Calculated properties

Crystal, Symmetry, Case, Functional, Volume [Å³ per atom]
Pb2Bi2S5, P-3m1, -, r2SCAN+rVV10, 26.1
Zr3SiSe, "Cmcm, No. 63", biaxially strained by +2.4% in the (001) plane, HSE06, 21.1